{"formula": "C11H15N5O6", "sg": "P21", "xc": "r²SCAN+rVV10 shifted to the HSE06 gap", "calculated onset above band gap [eV]": 0.00, "onset of direct absorption at 10 per μm [eV]": 2.86, "direct absorption at 589 nm [per μm]": 0.00, "efficiency of an ideal solar cell 0.5 μm thick by direct absorption [%]": 5.3}